DFT results

Mg2P2O7·2H2O in P1 by r²SCAN -> cell volume (17 atoms) 151.0 Å³
intermetallic Pt2Sn3 in P63/mmc by GGA-PBEsol -> cell volume (Z = 2) 213.5 Å³
scandium titanium hydride ScTiH4 in P4/mmm by r²SCAN -> cell volume (Z = 1) 48.54 Å³
WTiGeSi3 in P4/mmm by HSE -> cell volume (12 atoms) 168.3 Å³, volume per atom 14.02 Å³
lithium lanthanum osmium oxide Li2LaOs2O7 in Cmc21 by r²SCAN -> cell volume (48 atoms) 545.3 Å³, volume per atom 11.36 Å³
fergusonite lutetium tantalate in C2/c by MACE-MPA-0 (machine-learned potential) -> cell volume (Z = 4) 288.0 Å³
ytterbium bismuth chloride YbBiCl6 in C2 by r2SCAN+rVV10 -> cell volume (16 atoms) 477.0 Å³
Sc16InGe7Se32 in P-43m by r²SCAN -> cell volume (56 atoms) 1446 Å³, volume per atom 25.83 Å³
Co3CuN in Pm-3m by r²SCAN -> cell volume (Z = 1) 51.55 Å³
TaVCSi in R3m by GGA-PBE -> cell volume (hexagonal axes) 155.4 Å³, number of formula units Z 3
PbGe2Si5 in Cm by LDA -> cell volume (Z = 2) 349.4 Å³, volume per atom 21.84 Å³
lithium nickel manganese oxide Li2NiMn3O8 in R-3m by r2SCAN+rVV10 -> cell volume (hexagonal axes, 42 atoms) 401.5 Å³, volume per atom 9.560 Å³
intermetallic Rh2CoAl3 in P4/mmm by MACE-MPA-0 (machine-learned potential) -> cell volume (6 atoms) 77.47 Å³, volume per atom 12.91 Å³
intermetallic NiPt in P-6m2 by PET-OMat-S (machine-learned potential) -> cell volume 27.06 Å³, number of atoms in the cell 2, volume per atom 13.53 Å³
thallium tin sulfide Tl2Sn2S5 in C2/c by r2SCAN+rVV10 -> cell volume 935.6 Å³, number of atoms in the cell 36
La4Ir2Rh in C2/m by PET-OMat-S (machine-learned potential) -> cell volume 406.6 Å³, number of formula units Z 2, volume per atom 29.04 Å³
AgSc2S3Cl in P3m1 by r2SCAN+rVV10 -> cell volume 143.1 Å³, number of formula units Z 1
La3Sc2Ga3O12 garnet by r²SCAN -> cell volume 2126 Å³, number of atoms in the cell 160
copper magnesium cobalt oxide Cu3MgCo4O12 in Im-3 by r²SCAN -> cell volume (40 atoms) 346.0 Å³
L12 YTl3 by GGA-PBEsol -> cell volume 101.2 Å³, number of atoms in the cell 4, volume per atom 25.30 Å³
lithium silver rhodium chloride Li2AgRhCl6 in R3 by r²SCAN -> cell volume (hexagonal axes) 603.9 Å³, number of formula units Z 3, volume per atom 20.13 Å³
InSb (indium antimonide) in Pmmn by LDA (remark: doubtful) -> cell volume (4 atoms) 107.8 Å³
Ti3S2Se2Te2 in P3m1 by r2SCAN+D3(BJ) -> cell volume 204.3 Å³, number of atoms in the cell 9
intermetallic TiPd5 in Cmmm by r²SCAN -> cell volume (12 atoms) 178.1 Å³
intermetallic Li2MnNi4Ga3 in R3m by r²SCAN -> cell volume (hexagonal axes) 360.9 Å³, number of formula units Z 3, volume per atom 12.03 Å³
calcium manganese rhodium germanide Ca2MnRh3Ge4 in P-4m2 by r²SCAN -> cell volume 180.7 Å³, number of formula units Z 1
AlB2P2As in P3m1 by SevenNet-l3i5 (machine-learned potential) (remark: doubtful: it relaxed to a cell whose proportions differ from the given one's by over 8%) -> cell volume (6 atoms) 85.83 Å³
intermetallic TiCoNiZn in I-4m2 by r2SCAN+rVV10 -> cell volume 95.46 Å³, number of formula units Z 2
Mg3In2Ga3 in Immm by r²SCAN -> cell volume 327.8 Å³, number of formula units Z 2
intermetallic ScRh4In3 in Pmmm by GGA-PBEsol -> cell volume (Z = 1) 129.5 Å³, volume per atom 16.19 Å³
Al3GaC2O2 in Fmm2 by PET-OMAD-S (machine-learned potential) -> cell volume 363.6 Å³, number of formula units Z 4, volume per atom 11.36 Å³
Sr2AlNbO6 in P4/mmm by SevenNet-l3i5 (machine-learned potential) -> cell volume (Z = 1) 125.0 Å³, volume per atom 12.50 Å³